Calculated properties

compound, symmetry, theory, result
Ca2GeS4, Pnma, r2SCAN+rVV10, nearest neighbours (Ge–S) 2.19 Å; nearest neighbours (Ca–S) 2.77 Å
Cr3MnPd12, P4/mmm, r2SCAN meta-GGA, nearest neighbours (Cr–Pd) 2.75 Å; nearest neighbours (Pd–Pd) 2.75 Å; nearest neighbours (Mn–Pd) 2.76 Å
monoclinic Sc3Cu4Zn2, C2/m, r2SCAN meta-GGA, nearest neighbours (Cu–Zn) 2.45 Å; nearest neighbours (Sc–Cu) 2.72 Å
trigonal Ni2In3, P-3m1, r2SCAN meta-GGA, nearest neighbours (Ni–In) 2.62 Å
painite (CaAl9ZrO15(BO3)), -, r2SCAN meta-GGA, nearest neighbours (B–O) 1.37 Å; nearest neighbours (Al–O) 1.82 Å; nearest neighbours (Zr–O) 2.13 Å; nearest neighbours (Ca–O) 2.40 Å
CaY2SnO6, R-3, r2SCAN meta-GGA, nearest neighbours (Sn–O) 2.07 Å; nearest neighbours (Y–O) 2.21 Å; nearest neighbours (Ca–O) 2.33 Å
monoclinic Hf3NiGe3, C2/m, r2SCAN meta-GGA, nearest neighbours (Ni–Ge) 2.30 Å; nearest neighbours (Ge–Ge) 2.58 Å; nearest neighbours (Hf–Ge) 2.67 Å
tetragonal LaYS2, P4/mmm, r2SCAN meta-GGA, nearest neighbours (La–S) 2.86 Å; nearest neighbours (Y–S) 2.86 Å
tetragonal BaIrGa, P4/nmm, r2SCAN+rVV10, nearest neighbours (Ir–Ga) 2.52 Å; nearest neighbours (Ba–Ir) 3.29 Å
monoclinic Sr3La3Zn2RuO12, Cm, r2SCAN meta-GGA, nearest neighbours (Ru–O) 1.91 Å; nearest neighbours (Zn–O) 1.96 Å; nearest neighbours (La–O) 2.26 Å; nearest neighbours (Sr–O) 2.41 Å
cubic SrBe13, Fm-3c, r2SCAN meta-GGA, nearest neighbours (Be–Be) 2.16 Å; nearest neighbours (Sr–Be) 3.08 Å
ZrPt7Ge2, I4/mmm, r2SCAN meta-GGA, nearest neighbours (Pt–Ge) 2.53 Å; nearest neighbours (Pt–Pt) 2.84 Å; nearest neighbours (Zr–Pt) 2.84 Å
triclinic Sm2Co(SO4)2(TeO3)2, P-1, r2SCAN+U, nearest neighbours (S–O) 1.47 Å; nearest neighbours (Te–O) 1.88 Å; nearest neighbours (Co–O) 2.07 Å; nearest neighbours (Sm–O) 2.33 Å
cubic TiPtZn2, F-43m, r2SCAN meta-GGA, nearest neighbours (Pt–Zn) 2.66 Å; nearest neighbours (Ti–Pt) 2.66 Å; nearest neighbours (Ti–Zn) 2.66 Å
orthorhombic AlCrO4, Cmmm, r2SCAN+U, nearest neighbours (Cr–O) 1.81 Å; nearest neighbours (Al–O) 1.89 Å
FePO4, Pbca, r2SCAN+U, nearest neighbours (P–O) 1.53 Å; nearest neighbours (Fe–O) 1.86 Å